First-principles data

Compound, Symmetry, Functional, Remark, Result
arsenopyrite-type iridium dinitride, -, MACE-MPA-0 (machine-learned potential), doubtful, conventional cell volume (Z = 4) 112.0 Å³
tetragonal RbAlI4, P42/nmc, optB86b-vdW, -, volume of the conventional unit cell 573.5 Å³; number of formula units Z 2
tetragonal Co3AlO6, I41/amd, DFT (r2SCAN), -, cell volume V 744.8 Å³; number of atoms in the cell 80; volume per atom 9.310 Å³
trigonal RbCuInF6, P-31m, SevenNet-0 (machine-learned potential), -, cell volume (18 atoms) 339.8 Å³
orthorhombic Ba2Cu4ThO8, Cmmm, DFT (r2SCAN), -, conventional cell volume (Z = 2) 417.9 Å³
fluorite cadmium difluoride, -, DFT (LDA), -, unit cell volume (12 atoms) 148.1 Å³
RaO10, P4/mmm, rev-vdW-DF2, -, unit cell volume 202.7 Å³; number of atoms in the cell 11
hexagonal NdCo4Ga, P6/mmm, DFT (PBE), -, volume of the conventional unit cell 264.4 Å³; number of formula units Z 3
RbCu2VS4, Ama2, HISS, -, volume of the unit cell (Z = 4) 752.5 Å³; volume per atom 23.52 Å³
monoclinic RbLi11TaSb3S16, P21, r2SCAN+rVV10, -, volume of the unit cell 1471 Å³; number of formula units Z 2; volume per atom 22.99 Å³
Ca2GaAl, Cmcm, PET-OMAD-S (machine-learned potential), -, unit-cell volume 384.7 Å³; number of formula units Z 4
CsTl2Cl6, F-43m, DFT (r2SCAN), -, cell volume 1074 Å³; number of formula units Z 4